First-principles data

| compound | space group | functional | shear modulus μ [GPa] | elastic modulus (E) [GPa] |
|---|---|---|---|---|
| lead copper oxide (Pb8Cu2O9) | P1 | r2SCAN+U | 10 | 25 |